IrLa₃S₂ (space group Immm) by r²SCAN+rVV10 -> bulk modulus 78 GPa
SrHOBr (space group P6₃mc) by SevenNet-l3i5 (machine-learned potential) -> bulk modulus 33 GPa